- Ti6O in P-31c, +1.2% biaxial strain in the (10-10) plane: PBEsol+DMFT electronic heat capacity coefficient γ 9.457 mJ/(mol K²)